We ran r²SCAN on trigonal VOSe in P3m1 and found that its mean field temperature is 576 K, its Curie Weiss temperature is 576 K and its magnon bandwidth is 331 meV.

We ran r2SCAN with HSE06 band edges on Sb substituting for Sn in orthorhombic MgSnN₂ in Pna2₁ (reservoirs: phases into which the host would decompose) and found that its formation energy with Fermi level at valence band top (charge +1) is -1.17 eV and its formation energy with Fermi level at valence band top (charge 0) is 1.07 eV.